Q: What does r²SCAN give for BaAgGe₂ in Cmcm?
A: The ρλ product along the least favorable axis is 160 ×10⁻¹⁶ Ω m².

Task: estimate the r²SCAN result for CuAuSn in R-3m (constrained to the CuInSn lattice).
Answer: (ρλ)_c 14.13 10⁻¹⁶ Ω m²

Q: What does r²SCAN+rVV10 give for C₄H₇AgN₂O₃ in C222₁?
A: The VB1–VB2 splitting is 0.00 eV.

Q: What does r²SCAN+rVV10 give for Cs₄AgSb₂Cl₁₂ in R-3m?
A: The σ_abs/V for a small spherical nanoparticle in water at λ = 400–700 nm is 1.1 μm²/μm³ and the σ_abs/V for a small spherical nanoparticle in water at λ = 700–1350 nm is 3.0 μm²/μm³.

Q: What does r²SCAN give for the (110) surface of Ba4SrCa4 in I4/mmm (ending in Ba2Ca over SrCa2)?
A: The surface energy σ is 0.3 J/m2.

Task: estimate the HSE06 result for W₂Ru₇Pt in P3m1.
Answer: density of states within about 0.2 eV of the Fermi energy 0.656 states/eV per atom

Task: estimate the CAM-B3LYP result for KPH in P1 (under uniaxial strain of +3% in the [100] direction).
Answer: calculated minimum direct energy gap 5.672 eV

Task: estimate the r²SCAN+rVV10 with HSE06 band edges result for the Ni₃Se₂(01-12) (R32)/ZrS₃(001) (P2₁/m) contact (remark: this method failed a lab check: a barrier's change between two metals on one substrate).
Answer: electron injection barrier 0.28 eV and hole injection barrier 1.69 eV

Q: What does r²SCAN give for CaAuO2 in C2/m?
A: The E_form is -1.7 eV/atom.

Task: estimate the r²SCAN result for the (101) surface of RuNi2Al3 in P4/mmm (11.2 Å film).
Answer: average nearest-neighbor distance 2.453 Å, film thickness (nucleus to nucleus) 9.956 Å and minimum atomic pair distance r_min 2.375 Å

Q: What does r²SCAN give for a Ni₄Sn₃Sb(011) slab in Pmm2 (outermost layer Sn, subsurface 2 Ni, Sn and Sn)?
A: The WF is 4.5 eV.

Q: What does HSE06 give for Cu₂ZrTe₂Se in C2/m?
A: The calculated bandgap is 0.3 eV.

Task: estimate the r²SCAN result for LiCa₂InGe₂ in Pnma.
Answer: magnitude of the In quadrupole coupling constant 21.4 MHz and In NQR frequency ν_NQR (highest line) 3.43 MHz

Q: What does r²SCAN+rVV10 give for NaBa₂AlP₃ in C2/m?
A: The mean Bader charge on sodium atoms is 0.82 e, the mean Bader charge on barium atoms is 1.32 e, the mean Bader charge on aluminum atoms is 2.06 e and the mean Bader charge on phosphorus atoms is -1.84 e.

Q: What does vdW-DF2 give for MnRu₂PtNi₄ in P4/mmm?
A: The net spin moment is 0.2 Bohr magnetons per atom.

Task: estimate the HSE06 result for ordered Zr₀.₇₅Ti₀.₂₅O₂ in Ia-3.
Answer: E_form -3.4 eV/atom